Calculated properties

[r2SCAN] Ga₅PtRu₄ [P4/mmm, no. 123]: net spin magnetisation including spin-orbit coupling = 0.33 μB per formula unit
[r2SCAN+rVV10] La6PtP2S3 [C2/m]: net spin magnetisation including spin-orbit coupling = 0.00 μB per formula unit
[r2SCAN+rVV10] TaTe₂ (tantalum ditelluride) [P6̄m2, no. 187]: net spin magnetisation including spin-orbit coupling = 0.55 μB per formula unit
[r2SCAN] Ti₄Sb [Imma, no. 74]: net spin magnetisation including spin-orbit coupling = 1.05 μB per formula unit
[r2SCAN] InIrMg₂Ba [P4/mmm, no. 123]: net spin magnetisation including spin-orbit coupling = 0.27 μB per formula unit
[r2SCAN] Ni₄Hf [P4/mmm, no. 123]: net spin magnetisation including spin-orbit coupling = 0.76 μB per formula unit
[r2SCAN] WTa₃K₂O₁₂ [R3̄m, no. 166]: net spin magnetisation including spin-orbit coupling = 1.00 μB per formula unit
[r2SCAN] In₂IrMgBa [P4/mmm, no. 123]: net spin magnetisation including spin-orbit coupling = 0.52 μB per formula unit
[r2SCAN] Sn₅InCo₃ [P6/mmm, no. 191]: net spin magnetisation including spin-orbit coupling = 1.43 μB per formula unit
[r2SCAN] SnPt₂Ba₅ [I4/mcm, no. 140]: net spin magnetisation including spin-orbit coupling = 0.25 μB per formula unit
[r2SCAN] La5Ag2Bi [I4/mcm]: net spin magnetisation including spin-orbit coupling = 0.53 μB per formula unit
[r2SCAN] PdIr₂Ti₃ [P4/mmm, no. 123]: net spin magnetisation including spin-orbit coupling = 1.33 μB per formula unit
[r2SCAN] SnIn₃Sc₁₂ [P4/mmm, no. 123]: net spin magnetisation including spin-orbit coupling = 8.20 μB per formula unit
[r2SCAN+U] Cu3SnBr2F6 [C2/m]: net spin magnetisation including spin-orbit coupling = 0.99 μB per formula unit
[r2SCAN] TaBa₂O₅ [Pnma, no. 62]: net spin magnetisation including spin-orbit coupling = 1.00 μB per formula unit
[r2SCAN+rVV10] AlY₆Sb₂ [P6̄2m, no. 189]: net spin magnetisation including spin-orbit coupling = 5.92 μB per formula unit
[r2SCAN] Cu₃NiHf₂ [P4mm, no. 99]: net spin magnetisation including spin-orbit coupling = 0.31 μB per formula unit